DFT results

GaCuGe2P4 [No. 112]; r²SCAN; volume of the conventional unit cell 309.6 Å³; number of atoms in the cell 16; volume per atom 19.35 Å³
CsCl-type InPd; optB86b-vdW; volume of the conventional unit cell 35.06 Å³; number of formula units Z 1
bcc SF6 [No. 229]; MACE-MPA-0+D3(BJ) (machine-learned potential); volume of the conventional unit cell (Z = 2) 207.2 Å³
InCdRbI4Br2 [No. 5]; PET-MAD-S 1.6 (machine-learned potential); volume of the conventional unit cell 762.4 Å³; number of formula units Z 2
Zn2TeSe [Cm]; HSE; volume of the conventional unit cell 494.2 Å³; number of formula units Z 4
antifluorite K2S; GGA-PBEsol; volume of the conventional unit cell (Z = 4) 396.0 Å³; volume per atom 33.00 Å³
SrP2O4F4 [No. 15]; r²SCAN; volume of the conventional unit cell (Z = 4) 530.6 Å³
SnCdAsSb [No. 160]; PBEsol+D3(BJ); volume of the conventional unit cell (hexagonal axes, 12 atoms) 358.7 Å³; volume per atom 29.89 Å³
GaPtHf [No. 187]; SCAN+rVV10; volume of the conventional unit cell (Z = 1) 49.26 Å³
Al2Cu2Te3Se [No. 5]; r2SCAN+rVV10; volume of the conventional unit cell 408.5 Å³; number of formula units Z 2
MoAg2Te4 [No. 121]; r2SCAN+rVV10; volume of the conventional unit cell 431.7 Å³; number of formula units Z 2; volume per atom 30.84 Å³
Fe [No. 225]; GGA-PBEsol; volume of the conventional unit cell (4 atoms) 39.57 Å³
MnVO7P [No. 1]; r2SCAN+U; volume of the conventional unit cell 114.6 Å³; number of formula units Z 1
La2PtO4 [I4/mmm]; SCAN; volume of the conventional unit cell 208.1 Å³; number of atoms in the cell 14
GaCu4Pt [No. 164]; SevenNet-l3i5 (machine-learned potential); volume of the conventional unit cell (6 atoms) 77.93 Å³
rock-salt HfN [Fm-3m]; GGA-PBE; volume of the conventional unit cell 94.12 Å³; number of formula units Z 4; volume per atom 11.77 Å³
Sc2S3 [C2/m]; HSE; volume of the conventional unit cell (Z = 12) 1293 Å³; volume per atom 21.55 Å³
orthorhombic ScLaO3 [No. 62]; r2SCAN+rVV10; volume of the conventional unit cell (Z = 4) 264.2 Å³
Sn2Te5 [No. 12]; r2SCAN+rVV10; volume of the conventional unit cell (Z = 2) 490.0 Å³
ZnRuFeMo [No. 216]; r²SCAN; volume of the conventional unit cell (Z = 4) 218.1 Å³
Pt3Hf2 [No. 63]; SOGGA; volume of the conventional unit cell 340.0 Å³; number of atoms in the cell 20
PbO2 [Pnnm]; MACE-MPA-0 (machine-learned potential); volume of the conventional unit cell (Z = 2) 89.20 Å³; volume per atom 14.87 Å³
Mg3La2N4 [No. 11]; r²SCAN; volume of the conventional unit cell (Z = 8) 1104 Å³
Ga2AlP3 [No. 9]; PET-OMAD-S (machine-learned potential); volume of the conventional unit cell 485.5 Å³; number of atoms in the cell 24
Sc2LiAgSe4 [Ima2]; r²SCAN; volume of the conventional unit cell (32 atoms) 689.0 Å³
La2AlTe [P4/mmm]; TM; volume of the conventional unit cell (Z = 1) 129.9 Å³
In2B3As2Sb3 [No. 44]; PET-MAD-S 1.6 (machine-learned potential); volume of the conventional unit cell 434.7 Å³; number of atoms in the cell 20; volume per atom 21.73 Å³
TiSnPb2O6 [No. 107]; MACE-MPA-0 (machine-learned potential); volume of the conventional unit cell 270.4 Å³; number of atoms in the cell 20; volume per atom 13.52 Å³
Pa3LiK3S8 [No. 166]; r2SCAN+rVV10; volume of the conventional unit cell (hexagonal axes) 1238 Å³; number of atoms in the cell 45
Tl-2212 (Cu2CaBa2Tl2O8); PBE+D3; volume of the conventional unit cell (30 atoms) 444.0 Å³
Al6NP4As [P3m1]; GFN1-xTB (tight binding); volume of the conventional unit cell (Z = 1) 240.4 Å³
AgCuPt [No. 156]; r²SCAN; volume of the conventional unit cell 44.07 Å³; number of atoms in the cell 3